DFT results

At the PBE+U level, PtCoO₂ delafossite shows a cell volume (hexagonal axes, Z = 3) of 125.9 Å³.
According to r2SCAN, LaCuOS (Cmme, orthorhombic) has a cell volume of 291.5 Å³ and a number of formula units Z of 4.
According to PET-MAD-S 1.6 (machine-learned potential), SrAuSb (P6̄m2, hexagonal) has a cell volume of 255.1 Å³ and a number of atoms in the cell of 9.
According to PET-OMAD-S (machine-learned potential), CuAlSnSe₄ (I4̄, tetragonal) has a cell volume (Z = 2) of 338.9 Å³.
At the PET-OMat-S (machine-learned potential) level, C49-TiSi₂ shows a cell volume (12 atoms) of 172.7 Å³.
According to PBEsol, paraelectric LiTaO₃ has a cell volume (hexagonal axes) of 317.9 Å³, a number of formula units Z of 6 and a volume per atom of 10.60 Å³.
According to r2SCAN, CrGeO4 (Cmmm) has a cell volume (Z = 2) of 113.3 Å³.
At the r2SCAN+D4 level, Ba₃Mg₄O₇ (Immm, orthorhombic) shows a cell volume of 458.2 Å³ and a number of atoms in the cell of 28.
According to LDA, HgGaAlSe₃Te (P1, triclinic) has a cell volume (7 atoms) of 183.7 Å³.
At the r2SCAN level, rutile MnF₂ shows a cell volume of 78.12 Å³ and a number of atoms in the cell of 6.
At the r2SCAN level, CuAu6In3 (R-3) shows a cell volume (hexagonal axes, Z = 6) of 1135 Å³.
At the LDA level, V₂CP MAX phase shows a cell volume of 84.78 Å³, a number of atoms in the cell of 8 and a volume per atom of 10.60 Å³.
According to PET-MAD-S 1.6 (machine-learned potential), W₂TiSiC₄ (P3m1, trigonal) has a cell volume (8 atoms) of 97.41 Å³.
According to EAM (force field), Cu₂Co (P3̄m1, trigonal) has a cell volume of 72.33 Å³, a number of formula units Z of 2 and a volume per atom of 12.06 Å³.
According to vdW-DF-cx, Fe₃Al₂Si₄ (Cmcm, orthorhombic) has a cell volume (Z = 4) of 442.4 Å³.
At the r2SCAN level, Sr₂CrNbO₆ (Fm3̄m, cubic) shows a cell volume of 489.6 Å³ and a number of atoms in the cell of 40.
According to r2SCAN, Ag₃CuNi₂Sn₂ (Pm, monoclinic) has a cell volume of 127.5 Å³ and a number of formula units Z of 1.
According to r2SCAN, Fr₂CuAgS₃O (Cm, monoclinic) has a cell volume of 550.5 Å³ and a number of atoms in the cell of 16.
According to MACE-MPA-0 (machine-learned potential), TaNbMnRu3 (I4/mmm) has a cell volume of 368.6 Å³ and a number of formula units Z of 4.
At the r2SCAN+rVV10 level, PbAl(OH)2F3 (P-1) shows a cell volume of 193.7 Å³ and a number of atoms in the cell of 18.
At the r2SCAN level, TaWRe (P4mm, tetragonal) shows a cell volume (Z = 2) of 96.66 Å³.
According to LDA, Ni4GaAl3 (P4/mmm) has a cell volume of 91.45 Å³ and a number of formula units Z of 1.
At the r2SCAN level, Na2Ca2I3Br3 (R32) shows a cell volume (hexagonal axes) of 1092 Å³ and a number of formula units Z of 3.
According to AM05, HfGeO₄ (P4̄m2, tetragonal) has a cell volume of 62.57 Å³ and a number of atoms in the cell of 6.
At the AM05 level, InAl7N5P3 (Pm) shows a cell volume (Z = 1) of 228.1 Å³.
According to r2SCAN, LaRh2Si (Cmcm) has a cell volume (Z = 4) of 301.4 Å³.
At the PET-OMAD-S (machine-learned potential) level, KTaO3 (Pm-3m) shows a cell volume of 63.28 Å³ and a number of atoms in the cell of 5.
At the r2SCAN level, BaCo₅Sb₃ (Cmcm, orthorhombic) shows a cell volume (36 atoms) of 675.4 Å³.
At the r2SCAN+U level, Ba₂NiPtO₆ (P31m, trigonal) shows a cell volume (30 atoms) of 432.6 Å³.
At the r2SCAN level, VCr₂Ge (Ama2, orthorhombic) shows a cell volume (Z = 4) of 201.8 Å³.
According to r2SCAN, LaCdSbO (P4/nmm) has a cell volume of 185.2 Å³ and a number of formula units Z of 2.
At the MACE-MPA-0 (machine-learned potential) level, Au2CdGeSe4 (Amm2) shows a cell volume (Z = 2) of 439.2 Å³.